Computed values

1. Cd$_3$HgSTe$_3$ (space group Amm2): vdW-DF2 cell volume 591.7 Å³, number of formula units Z 2
2. Pb$_2$FeC$_6$P$_6$ (space group P-3): LDA cell volume V (15 atoms) 305.0 Å³